Mg2AlTi3S8 (space group R-3m); DFT-r2SCAN; mean Ti spin moment together with the spin it induces in its surroundings: 1 Bohr magnetons
Cs₂VI₆ (space group No. 166); DFT-r2SCAN; mean V spin moment together with the spin it induces in its surroundings: 1.14 Bohr magnetons
C₂₀H₁₄MnO₁₀ (space group No. 2); r2SCAN+rVV10; mean Mn spin moment together with the spin it induces in its surroundings: 5 Bohr magnetons
Rb₂CuVBr₆ (space group No. 164); DFT-r2SCAN; mean V spin moment together with the spin it induces in its surroundings: 2 Bohr magnetons
K3Cu2HP4O14 (space group P-1); r2SCAN+U; mean Cu spin moment together with the spin it induces in its surroundings: 1 Bohr magnetons
manganese metagermanate ilmenite; DFT-r2SCAN; mean Mn spin moment together with the spin it induces in its surroundings: 4.95 Bohr magnetons
MnSb₄O₁₂ (space group No. 1); r2SCAN+U; mean Mn spin moment together with the spin it induces in its surroundings: 3 Bohr magnetons
La₂CoSnO₆ (space group No. 14); r2SCAN+U; mean Co spin moment together with the spin it induces in its surroundings: 3 Bohr magnetons
C₆H₈CoO₄ (space group No. 13); r2SCAN+rVV10; mean Co spin moment together with the spin it induces in its surroundings: 3 Bohr magnetons
CsV(SO₄)₂ (space group No. 147); r2SCAN+U; mean V spin moment together with the spin it induces in its surroundings: 2 Bohr magnetons
OsSe₂Cl₁₂ (space group No. 43); r2SCAN+rVV10; mean Os spin moment together with the spin it induces in its surroundings: 2 Bohr magnetons
FeTaO₄ (iron(III) tantalate) (space group No. 30); DFT-r2SCAN; mean Fe spin moment together with the spin it induces in its surroundings: 4.86 Bohr magnetons
Sc5Mn (space group C2/m); DFT-r2SCAN; mean Mn spin moment together with the spin it induces in its surroundings: 2.3 Bohr magnetons
ZnIrF₆ (space group No. 163); DFT-r2SCAN; mean Ir spin moment together with the spin it induces in its surroundings: 1 Bohr magnetons
RhPt₃ (space group No. 139); DFT-r2SCAN; mean Rh spin moment together with the spin it induces in its surroundings: 0.93 Bohr magnetons
Li₄CoPtO₆ (space group No. 5); r2SCAN+U; mean Co spin moment together with the spin it induces in its surroundings: 1 Bohr magnetons